Computed values

1. beta′-MoO3 (space group P21/c), (10-2) surface: r²SCAN specific surface energy 0.65 J/m^2
2. Y2PdAu (space group P4/mmm): r²SCAN imaginary part of the dielectric constant due to interband transitions at 3 eV 4.1, imaginary part of the dielectric constant due to interband transitions at 5 eV 9.4
3. Zn3InAlN4 (space group Pna21): r²SCAN mean atomic volume 12.1 Å³ per atom
4. Sc3AgGa3 (space group C2/m): r²SCAN 4p-projected electron count per Ga site in the occupied bands 2.7, EF-referenced center of mass of the occupied Ga 4p partial DOS -2.31 eV